First-principles data

1. GaAs(110) on CuGaS₂(101): r2SCAN+rVV10 work of separation 0.784 J/m², shortest distance across 2.30 Å, interface dipole -0.139 eV
2. Fm-3m MgO(100) on P-3m1 La2O2Se(01-11), fit 2: r2SCAN+rVV10 work of separation 0.558 J/m², shortest distance across 2.11 Å, interface dipole -0.0884 eV
3. Cmcm Pd3S(110) on Pm-3n Cr3Si(110): r2SCAN+rVV10 work of separation 5.15 J/m², shortest distance across 2.27 Å, contact potential 0.78 eV
4. monoclinic MoO₂(010) on rhombohedral Al₂O₃(0001): r2SCAN+rVV10 (remark: this method failed a lab check: work of separation) work of separation 0.68 J/m²